1. Ag3SiO4 [No. 129]: r²SCAN unit cell volume (16 atoms) 216.2 Å³, volume per atom 13.51 Å³
2. monoclinic gallium oxide: PET-OMAD-S (machine-learned potential) unit cell volume 211.5 Å³, number of atoms in the cell 20, volume per atom 10.57 Å³
3. NiMo2B4 [No. 71]: r²SCAN unit cell volume 129.9 Å³, number of atoms in the cell 14
4. barium titanate [No. 38]: r²SCAN cell volume V 131.4 Å³, number of atoms in the cell 10
5. cubic titanium dioxide [No. 225]: GGA-PBE unit cell volume (Z = 4) 112.8 Å³, volume per atom 9.401 Å³
6. NiTaTe2 [No. 53]: r2SCAN+rVV10 unit cell volume 362.4 Å³, number of atoms in the cell 16, volume per atom 22.65 Å³
7. Mg5CaAs4 [No. 164]: r²SCAN conventional cell volume (10 atoms) 222.3 Å³
8. AlMgLa3S7 [No. 173]: HSE06 cell volume (Z = 2) 552.2 Å³
9. Mg16Ti3Si5O32 [Pm]: r2SCANh unit-cell volume 591.9 Å³, number of atoms in the cell 56
10. Cu3Ti4Y2N3 [No. 15]: r²SCAN unit cell volume 659.5 Å³, number of formula units Z 4
11. Ni8Pt [No. 139]: r²SCAN cell volume V (18 atoms) 200.9 Å³
12. NaNbTeS [P21/m]: r²SCAN volume of the conventional unit cell (8 atoms) 175.8 Å³